{"formula": "monoclinic Sr3Al2As4", "sg": "C2/c", "case": "Mg dopant on an Al site, defect formation energy minimized over growth conditions", "xc": "r2SCAN+rVV10 with HSE06 band edges", "remark": "further charges may be stable", "formation energy in the 0 charge state with the Fermi level at the valence band maximum [eV]": 0.85, "formation energy in the -1 charge state with the Fermi level at the valence band maximum [eV]": 0.87}
{"formula": "Bi2Si3O9", "sg": "P63/m", "case": "F on O's site, site 12i at 0.08 0.66 0.61, in the growth that favours it most", "xc": "r2SCAN with HSE06 band edges", "remark": "further charges may be stable", "formation energy in the +1 charge state with the Fermi level at the valence band maximum [eV]": -1.84, "formation energy in the 0 charge state with the Fermi level at the valence band maximum [eV]": 2.31, "formation energy in the -1 charge state with the Fermi level at the valence band maximum [eV]": 6.28}
{"formula": "orthorhombic Ba2CaPd3O6", "sg": "Fmmm", "case": "Co dopant on a Pd site, 8g site at (0.33, 0, 0), under growth conditions most favorable to the defect", "xc": "r2SCAN with HSE06 band edges", "remark": "further charges may be stable", "formation energy in the +1 charge state with the Fermi level at the valence band maximum [eV]": -0.89, "formation energy in the 0 charge state with the Fermi level at the valence band maximum [eV]": 0.51, "formation energy in the -1 charge state with the Fermi level at the valence band maximum [eV]": 3.08}
{"formula": "Ga2GeSe", "sg": "I-42d", "case": "Se on Ga's site, in the growth that favours it most", "xc": "r2SCAN with HSE06 band edges", "formation energy in the +3 charge state with the Fermi level at the valence band maximum [eV]": 3.37, "formation energy in the +2 charge state with the Fermi level at the valence band maximum [eV]": 2.87, "formation energy in the +1 charge state with the Fermi level at the valence band maximum [eV]": 2.55, "formation energy in the 0 charge state with the Fermi level at the valence band maximum [eV]": 2.73, "formation energy in the -1 charge state with the Fermi level at the valence band maximum [eV]": 3.25}
{"formula": "monoclinic neodymium(III) iodate", "sg": "P21/c", "case": "Mg dopant on a Nd site, at the chemical potentials of the host's decomposition phases", "xc": "r2SCAN with HSE06 band edges", "remark": "further charges may be stable", "formation energy in the +2 charge state with the Fermi level at the valence band maximum [eV]": 0.27, "formation energy in the +1 charge state with the Fermi level at the valence band maximum [eV]": 1.28, "formation energy in the -1 charge state with the Fermi level at the valence band maximum [eV]": 3.66}
{"formula": "Sr5Ti2N6", "sg": "C2/c", "case": "Ti vacancy, in the growth that favours it most", "xc": "r2SCAN with HSE06 band edges", "remark": "further charges may be stable", "formation energy in the +4 charge state with the Fermi level at the valence band maximum [eV]": 0.42, "formation energy in the +3 charge state with the Fermi level at the valence band maximum [eV]": 0.82, "formation energy in the +2 charge state with the Fermi level at the valence band maximum [eV]": 0.21, "formation energy in the +1 charge state with the Fermi level at the valence band maximum [eV]": 1.77, "formation energy in the 0 charge state with the Fermi level at the valence band maximum [eV]": 3.33, "formation energy in the -1 charge state with the Fermi level at the valence band maximum [eV]": 4.85}
{"formula": "monoclinic MgSO4·H2O", "sg": "C2/c", "case": "N dopant on an O site, at (0.2, 0.48, 0.85), Wyckoff 8f, defect E_form minimized over allowed chemical potentials", "xc": "r2SCAN with HSE06 band edges", "remark": "further charges may be stable", "formation energy in the 0 charge state with the Fermi level at the valence band maximum [eV]": 3.71, "formation energy in the -1 charge state with the Fermi level at the valence band maximum [eV]": 6.29}
{"formula": "tetragonal Ga4SnSb2Se", "sg": "I-42m", "case": "B dopant on a Sn site, defect formation energy minimized over growth conditions", "xc": "r2SCAN+rVV10 with HSE06 band edges", "formation energy in the 0 charge state with the Fermi level at the valence band maximum [eV]": 1.50, "formation energy in the -1 charge state with the Fermi level at the valence band maximum [eV]": 1.52}